DFT results

[r2SCAN] CaYIr2Al (Imm2): E above hull = 0.0 meV/atom, cohesive energy of the solid = 5.65 eV atom⁻¹, DOS at EF = 0.51 per eV per atom, unenhanced Sommerfeld coefficient γ = 5.95 mJ/(mol K²), density ρ = 8.89 g/cm3, formation energy per atom including spin-orbit coupling = -0.826 eV atom⁻¹
[PBEsol+DMFT] RhCo5 (P4/mmm): coefficient of the T-linear term in the electronic heat capacity = 91.20 mJ/(mol K²)
[r2SCAN] HfRuAl2 (F-43m): lowest zone-center optical phonon frequency (negative if imaginary) = 157.6 cm-1, αV/3 (300 K) = 9.291 10⁻⁶/K, Grüneisen constant γ at room temperature = 1.958, heat capacity at room temperature under constant pressure = 91.56 J/(mol K), standard entropy at 298.15 K = 113.36 J/(mol K)
[r2SCAN+rVV10] BaCuAs (P63/mmc): E above hull = 0.0 meV/atom, cohesive energy of the solid = 4.05 eV atom⁻¹, DOS at EF = 0.07 per eV per atom, unenhanced Sommerfeld coefficient γ = 0.48 mJ/(mol K²), density ρ = 6.18 g/cm3
[PBEsol+DMFT] Mg2HfZrRh2Ga2 (P-4m2), P-4m2 order with 33% unlike pairs: coefficient of the T-linear term in the electronic heat capacity = 7.048 mJ/(mol K²)
[PBEsol+DMFT] CoV (Pm-3m), +1% uniaxial strain along [110]: coefficient of the T-linear term in the electronic heat capacity = 25.32 mJ/(mol K²)
[r2SCAN] Zr3Nb2Ga3 (P63/mcm): E above hull = 0.0 meV/atom, cohesive energy of the solid = 5.38 eV atom⁻¹, DOS at EF = 0.45 per eV per atom, unenhanced Sommerfeld coefficient γ = 8.56 mJ/(mol K²), density ρ = 7.35 g/cm3
[r2SCAN+rVV10] La8SnBi3Te4 (R-3m): E above hull = 7 meV/atom, cohesive energy of the solid = 5.00 eV atom⁻¹, DOS at EF = 0.43 per eV per atom, unenhanced Sommerfeld coefficient γ = 16.3 mJ/(mol K²), density ρ = 7.01 g/cm3, formation energy per atom including spin-orbit coupling = -1.555 eV atom⁻¹
[PBEsol+DMFT] CoRh2Se2O2 (Imma): coefficient of the T-linear term in the electronic heat capacity = 35.140 mJ/(mol K²)
[PBEsol+DMFT] Hf2VGe2 (P4/mbm): coefficient of the T-linear term in the electronic heat capacity = 7.430 mJ/(mol K²)
[r2SCAN, harmonic] Ni2N (P4/mmm): r2SCAN ratio of the top to the bottom of the first phonon gap (1 if gapless) = 1.22, r2SCAN zero-point vibrational energy = 56.0 meV/atom, phonon entropy at 298 K calculated with r2SCAN = 70.8 J/(mol K)
[r2SCAN] WNi4Pt4 (I4/mmm): E above hull = 97 meV/atom, cohesive energy of the solid = 5.57 eV atom⁻¹, DOS at EF = 1.00 per eV per atom, unenhanced Sommerfeld coefficient γ = 21.33 mJ/(mol K²), density ρ = 16.52 g/cm3, formation energy per atom including spin-orbit coupling = -0.086 eV atom⁻¹
[r2SCAN+rVV10] potassium phthalimide (C8H4KNO2) (P21/c): heat capacity Cv at 50 K = 42 J/(mol K), heat capacity Cv at 100 K = 80 J/(mol K), heat capacity Cv at 200 K = 126 J/(mol K), heat capacity Cv at 298 K = 170 J/(mol K), heat capacity Cv at 600 K = 267 J/(mol K), heat capacity Cv at 1000 K = 328 J/(mol K)
[r2SCAN] YScMgRu (P4mm): E above hull = 16 meV/atom, cohesive energy of the solid = 4.38 eV atom⁻¹, DOS at EF = 0.53 per eV per atom, unenhanced Sommerfeld coefficient γ = 5.00 mJ/(mol K²), density ρ = 4.86 g/cm3
[harmonic phonons (r2SCAN, with PBEsol+U's Born charges)] Zn7Pd(O2)8 (R-3): r2SCAN ratio of the top to the bottom of the first phonon gap (1 if gapless) = 1.84, r2SCAN zero-point vibrational energy = 65.9 meV/atom, phonon entropy at 298 K calculated with r2SCAN = 466 J/(mol K), CV(298 K) from r2SCAN harmonic phonons = 463 J/(mol K)
[r2SCAN] MoCoGe (Pnma): E above hull = 50 meV/atom, cohesive energy of the solid = 4.81 eV atom⁻¹, DOS at EF = 0.47 per eV per atom, unenhanced Sommerfeld coefficient γ = 3.33 mJ/(mol K²), density ρ = 9.49 g/cm3
[PET-OMAD-S (machine-learned potential)] Al3BP4 (Cm): αV/3 (300 K) = 2.316 10⁻⁶/K, Grüneisen constant γ at room temperature = 0.354, heat capacity at room temperature under constant pressure = 158.96 J/(mol K), standard entropy at 298.15 K = 158.24 J/(mol K)
[r2SCAN] Sc6Mn2Ga (Immm): E above hull = 66 meV/atom, cohesive energy of the solid = 3.88 eV atom⁻¹, DOS at EF = 0.87 per eV per atom, unenhanced Sommerfeld coefficient γ = 18.45 mJ/(mol K²), density ρ = 3.96 g/cm3
[r2SCAN] Y3Ni2Ru (P4/mmm): E above hull = 21 meV/atom, cohesive energy of the solid = 5.00 eV atom⁻¹, DOS at EF = 0.51 per eV per atom, unenhanced Sommerfeld coefficient γ = 7.26 mJ/(mol K²), density ρ = 6.97 g/cm3
[r2SCAN] LaScGa2 (Amm2): E above hull = 81 meV/atom, cohesive energy of the solid = 4.03 eV atom⁻¹, DOS at EF = 0.63 per eV per atom, unenhanced Sommerfeld coefficient γ = 5.92 mJ/(mol K²), density ρ = 5.48 g/cm3
[r2SCAN] BaAu2AlGe (P4/nmm): E above hull = 62 meV/atom, cohesive energy of the solid = 3.88 eV atom⁻¹, DOS at EF = 0.44 per eV per atom, unenhanced Sommerfeld coefficient γ = 5.15 mJ/(mol K²), density ρ = 9.26 g/cm3, formation energy per atom including spin-orbit coupling = -0.625 eV atom⁻¹
[r2SCAN] YScPd14 (P4/mmm): E above hull = 28 meV/atom, cohesive energy of the solid = 4.53 eV atom⁻¹, DOS at EF = 0.82 per eV per atom, unenhanced Sommerfeld coefficient γ = 30.9 mJ/(mol K²), density ρ = 10.74 g/cm3
[r2SCAN] Co4CuAl12 (C2/m): E above hull = 2 meV/atom, cohesive energy of the solid = 4.25 eV atom⁻¹, DOS at EF = 0.24 per eV per atom, unenhanced Sommerfeld coefficient γ = 9.5 mJ/(mol K²), density ρ = 4.43 g/cm3
[r2SCAN] TaNbNiRh (P4mm): E above hull = 66 meV/atom, cohesive energy of the solid = 6.45 eV atom⁻¹, DOS at EF = 0.52 per eV per atom, unenhanced Sommerfeld coefficient γ = 4.92 mJ/(mol K²), density ρ = 11.93 g/cm3, formation energy per atom including spin-orbit coupling = -0.331 eV atom⁻¹